Computed values

[r2SCAN+U] monoclinic Ag4Ni3Sb2O10 (C2/m), at T = 600 K: median phonon MFP for thermal transport = 45 nm, median group velocity of heat-carrying phonons = 3.4 km s⁻¹, median τ of heat-carrying phonons = 15 ps
[r²SCAN] B-type Sc2O3 (C2/m), at 600 K: median phonon MFP for thermal transport = 4.9 nm, median group velocity of heat-carrying phonons = 4.2 km s⁻¹, median τ of heat-carrying phonons = 1.1 ps